DFT results

formula, symmetry, functional, result
Cr2 Fe1 S4, C2/m, hybrid DFT (HSE06), unit cell volume (14 atoms) 187.8 Å³
Cu6 F11 Mg1 O1, P1, DFT (r2SCAN), unit cell volume (19 atoms) 220.8 Å³; volume per atom 11.62 Å³
ZnTaPt2, Pmm2, DFT (r2SCAN), unit-cell volume (Z = 1) 62.03 Å³; volume per atom 15.51 Å³
Mg2 Pb3 S2 Se3, Imm2, DFT (r2SCAN), conventional cell volume (20 atoms) 500.7 Å³; volume per atom 25.03 Å³